Computed values

r²SCAN with HSE06 band edges gives N_S in LaCuOS (space group P4/nmm, No. 129) (remark: further charges may be stable) a (0/−) level relative to the valence band maximum of 1.05 eV and a (0/−) level's depth below the conduction band minimum of 1.84 eV. r²SCAN+rVV10 predicts that Cs2YGaI6 (space group Fm-3m, No. 225) has an E_form of -1.43 eV atom⁻¹. HSE06 predicts that CsKSrI4 (space group I4mm) has a calculated Eg of 4.47 eV. r²SCAN+rVV10 predicts that C6H18N8O6S2 (space group P-1, No. 2) has a VB1–VB2 splitting of 0.00 eV. r2SCAN gives RhPdCu (space group P4/nmm, No. 129) a density of states at the Fermi energy of 1.06 per eV per atom. r2SCAN gives TlCuIF2 (space group P21/m, No. 11) a hole effective mass at 13° from the normal to the ab plane of 0.46 m_e, a hole band mass in a direction inclined at 13° to [100] of 2.8 m_e and a hole effective mass along [010] of 2.9 m_e. HSE06 gives RbAu(SeO4)2 (space group P-1, No. 2) a calculated lowest direct bandgap of 3.81 eV, a calculated SOC-corrected band gap of 3.71 eV and a calculated minimum direct band gap with spin-orbit coupling of 3.88 eV. r²SCAN+rVV10 gives Hg3Ti2O7 (space group Cmc21, No. 36) an E_form of -1.83 eV atom⁻¹. r²SCAN+SOC predicts that negative charge carriers (e⁻) in ordered CdSiAs1.5P0.5 (space group C2, No. 5) has a Seebeck coefficient S at room temperature and doping concentration 1e+18 cm⁻³ of -273 μV/K, a Seebeck coefficient S at room temperature and doping concentration 1e+19 cm⁻³ of -141 μV/K, a Seebeck coefficient S at room temperature and doping concentration 1e+20 cm⁻³ of -86 μV/K and a Seebeck coefficient S at room temperature and doping concentration 1e+21 cm⁻³ of -46 μV/K. WC predicts that Zn2AlBiO6 (space group R3, No. 146) (-1% isotropic strain within the (11-20) plane) has a calculated Eg of 0.99 eV. r²SCAN+U gives Co2As2O7 (space group Cm, No. 8) (remark: without LO-TO splitting) an ω_max(Γ) of 965 1/cm. r²SCAN+U predicts that Mn5W(PO4)6 (space group P1, No. 1) has an E_above_hull of 54 meV/atom and a calculated density of 3.74 g/cm^3. r2SCAN predicts that Co3Ga (space group Fm-3m, No. 225) has a volume scaling exponent of the magnetic moment of 0.69 and a bulk modulus of elasticity of 183 GPa. HSE06+SOC gives holes in Ca4Ta6O19 (space group I23) a Seebeck coefficient S at room temperature and doping concentration 1e+18 cm⁻³ of 713 μV/K, a Seebeck coefficient S at room temperature and doping concentration 1e+19 cm⁻³ of 515 μV/K, a Seebeck coefficient S at room temperature and doping concentration 1e+20 cm⁻³ of 323 μV/K and a Seebeck coefficient S at room temperature and doping concentration 1e+21 cm⁻³ of 146 μV/K. HSE06 gives Te_Cd in ordered Cd0.5Zn0.5Te (space group I-42d, No. 122) a (−/2−) level relative to the valence band maximum of 1.50 eV and a (−/2−) level's depth below the conduction band minimum of 0.38 eV. B3LYP gives InHS (space group P-1, No. 2) a calculated Eg of 2.54 eV.